rhombohedral MnFe₂Ni (space group R3̄m, No. 166) by PBEsol (remark: doubtful; another spin order may be lower) -> magnetic moment 2.49 μB/formula unit